crystal	symmetry	method	result
Hf<sub>3</sub>Nb<sub>2</sub>Ga<sub>3</sub>	P6<sub>3</sub>/mcm	r2SCAN meta-GGA	cell volume (Z = 2) 293.8 Å³; volume per atom 18.36 Å³
Pb<sub>2</sub>OPo	P4/nmm	DFT (PBEsol)	cell volume (8 atoms) 215.1 Å³
TlIn3Br4	Cmmm	rev-vdW-DF2	cell volume (Z = 2) 585.6 Å³; volume per atom 36.60 Å³
CaPb<sub>2</sub>BiAuS<sub>5</sub>	Cm	rev-vdW-DF2	cell volume (Z = 2) 506.8 Å³
TaV<sub>5</sub>Pd<sub>4</sub>	Cmmm	r2SCAN+SOC	cell volume 288.3 Å³; number of atoms in the cell 20
TaNbC2	P-6	DFT (PBEsol)	cell volume 142.9 Å³; number of formula units Z 3
CrP<sub>2</sub>O<sub>6</sub>	C2	r2SCAN+U	cell volume 299.9 Å³; number of atoms in the cell 18; volume per atom 16.66 Å³
Ba3Rh	P-31m	r2SCAN+rVV10	cell volume 384.8 Å³; number of formula units Z 2